Simulation summary

In2Zn2S5 (No. 160), electron carriers
functional: HSE06+SOC
Seebeck coefficient (1e+18 cm⁻³ doping, 900 K): -420 μV/K
Seebeck coefficient (1e+19 cm⁻³ doping, 900 K): -250 μV/K
Seebeck coefficient (1e+20 cm⁻³ doping, 900 K): -95 μV/K

TiBi2O5 (No. 62), electron carriers
functional: r²SCAN+SOC
Seebeck coefficient (1e+18 cm⁻³ doping, 900 K): -756 μV/K
Seebeck coefficient (1e+19 cm⁻³ doping, 900 K): -558 μV/K
Seebeck coefficient (1e+20 cm⁻³ doping, 900 K): -360 μV/K
Seebeck coefficient (1e+21 cm⁻³ doping, 900 K): -164 μV/K

SnPtSe (No. 29), hole carriers
functional: r²SCAN+SOC
remark: The undoped crystal's own electrons and holes change the coefficient by 10 μV/K or more up to 10¹⁹ per cm³ at 600 K and up to 10²⁰ at 900 K, and the second set's often at heavier doping and lower temperature too. Those values, of which some even have their sign reversed, hang on the gap, and on giving electrons and holes the same relaxation time. r2SCAN usually makes a gap too narrow. HSE06 gives these bands a gap of 0.67 eV
Seebeck coefficient (1e+18 cm⁻³ doping, 900 K): -74 μV/K
Seebeck coefficient (1e+19 cm⁻³ doping, 900 K): 138 μV/K
Seebeck coefficient (1e+20 cm⁻³ doping, 900 K): 315 μV/K
Seebeck coefficient (1e+21 cm⁻³ doping, 900 K): 139 μV/K

lithium aluminum molybdate (No. 2), hole carriers
functional: r²SCAN+SOC
remark: The holes are so heavy that they may hop rather than move in bands, which the calculation assumes
Seebeck coefficient (1e+18 cm⁻³ doping, 900 K): 888 μV/K
Seebeck coefficient (1e+19 cm⁻³ doping, 900 K): 690 μV/K
Seebeck coefficient (1e+20 cm⁻³ doping, 900 K): 492 μV/K
Seebeck coefficient (1e+21 cm⁻³ doping, 900 K): 293 μV/K

Ag3VSe3S (R3m), holes
functional: HSE06+SOC
Seebeck coefficient (1e+18 cm⁻³ doping, 900 K): 705 μV/K
Seebeck coefficient (1e+19 cm⁻³ doping, 900 K): 508 μV/K
Seebeck coefficient (1e+20 cm⁻³ doping, 900 K): 317 μV/K
Seebeck coefficient (1e+21 cm⁻³ doping, 900 K): 141 μV/K

Ti3GeO8 (No. 21), hole carriers
functional: r²SCAN+SOC
Seebeck coefficient (1e+18 cm⁻³ doping, 900 K): 872 μV/K
Seebeck coefficient (1e+19 cm⁻³ doping, 900 K): 674 μV/K
Seebeck coefficient (1e+20 cm⁻³ doping, 900 K): 476 μV/K
Seebeck coefficient (1e+21 cm⁻³ doping, 900 K): 282 μV/K

In2GeTe4 (I-42m), holes
functional: HSE06+SOC
Seebeck coefficient (1e+18 cm⁻³ doping, 900 K): -66 μV/K
Seebeck coefficient (1e+19 cm⁻³ doping, 900 K): 13 μV/K
Seebeck coefficient (1e+20 cm⁻³ doping, 900 K): 242 μV/K
Seebeck coefficient (1e+21 cm⁻³ doping, 900 K): 92 μV/K

CuGe2P3 (Cc), holes
functional: HSE06+SOC
Seebeck coefficient (1e+18 cm⁻³ doping, 900 K): 222 μV/K
Seebeck coefficient (1e+19 cm⁻³ doping, 900 K): 395 μV/K
Seebeck coefficient (1e+20 cm⁻³ doping, 900 K): 222 μV/K
Seebeck coefficient (1e+21 cm⁻³ doping, 900 K): 88 μV/K

SnZrO4 (No. 119), electron carriers
functional: HSE06+SOC
Seebeck coefficient (1e+18 cm⁻³ doping, 900 K): -545 μV/K
Seebeck coefficient (1e+19 cm⁻³ doping, 900 K): -348 μV/K
Seebeck coefficient (1e+20 cm⁻³ doping, 900 K): -165 μV/K

Cs2P3 (Fmmm), electrons
functional: HSE06+SOC
Seebeck coefficient (1e+18 cm⁻³ doping, 900 K): -693 μV/K
Seebeck coefficient (1e+19 cm⁻³ doping, 900 K): -496 μV/K
Seebeck coefficient (1e+20 cm⁻³ doping, 900 K): -301 μV/K
Seebeck coefficient (1e+21 cm⁻³ doping, 900 K): -118 μV/K

CaPd3Ti4O12 (Im-3), electrons
functional: r²SCAN+SOC
remark: The undoped crystal's own electrons and holes change the coefficient by 10 μV/K or more up to 10¹⁸ per cm³ at 600 K and up to 10¹⁹ at 900 K, and the second set's often at heavier doping and lower temperature too. Those values hang on the gap, and on giving electrons and holes the same relaxation time. r2SCAN usually makes a gap too narrow. HSE06 gives these bands a gap of 2.12 eV
Seebeck coefficient (1e+18 cm⁻³ doping, 900 K): -410 μV/K
Seebeck coefficient (1e+19 cm⁻³ doping, 900 K): -460 μV/K
Seebeck coefficient (1e+20 cm⁻³ doping, 900 K): -415 μV/K
Seebeck coefficient (1e+21 cm⁻³ doping, 900 K): -225 μV/K

PdPbF4 (No. 140), hole carriers
functional: HSE06+SOC
Seebeck coefficient (1e+18 cm⁻³ doping, 900 K): 712 μV/K
Seebeck coefficient (1e+19 cm⁻³ doping, 900 K): 514 μV/K
Seebeck coefficient (1e+20 cm⁻³ doping, 900 K): 319 μV/K
Seebeck coefficient (1e+21 cm⁻³ doping, 900 K): 151 μV/K

scheelite lithium yttrium tetrafluoride, hole carriers
functional: r²SCAN+SOC
remark: The holes are so heavy that they may hop rather than move in bands, which the calculation assumes
Seebeck coefficient (1e+18 cm⁻³ doping, 900 K): 937 μV/K
Seebeck coefficient (1e+19 cm⁻³ doping, 900 K): 739 μV/K
Seebeck coefficient (1e+20 cm⁻³ doping, 900 K): 540 μV/K
Seebeck coefficient (1e+21 cm⁻³ doping, 900 K): 342 μV/K

Ca3Li4Si2N6 (No. 12), electron carriers
functional: HSE06+SOC
Seebeck coefficient (1e+18 cm⁻³ doping, 900 K): -627 μV/K
Seebeck coefficient (1e+19 cm⁻³ doping, 900 K): -429 μV/K
Seebeck coefficient (1e+20 cm⁻³ doping, 900 K): -236 μV/K
Seebeck coefficient (1e+21 cm⁻³ doping, 900 K): -76 μV/K

RbSc5Te8 (C2/m), holes
functional: r²SCAN+SOC
remark: The undoped crystal's own electrons and holes change the coefficient by 10 μV/K or more up to 10¹⁹ per cm³ at 600 K and up to 10¹⁹ at 900 K, and the second set's often at heavier doping and lower temperature too. Those values hang on the gap, and on giving electrons and holes the same relaxation time. r2SCAN usually makes a gap too narrow. HSE06 gives these bands a gap of 0.71 eV
Seebeck coefficient (1e+18 cm⁻³ doping, 900 K): 108 μV/K
Seebeck coefficient (1e+19 cm⁻³ doping, 900 K): 177 μV/K
Seebeck coefficient (1e+20 cm⁻³ doping, 900 K): 183 μV/K
Seebeck coefficient (1e+21 cm⁻³ doping, 900 K): 49 μV/K

Ca2PN3 (No. 64), electron carriers
functional: HSE06+SOC
Seebeck coefficient (1e+18 cm⁻³ doping, 900 K): -659 μV/K
Seebeck coefficient (1e+19 cm⁻³ doping, 900 K): -462 μV/K
Seebeck coefficient (1e+20 cm⁻³ doping, 900 K): -277 μV/K
Seebeck coefficient (1e+21 cm⁻³ doping, 900 K): -132 μV/K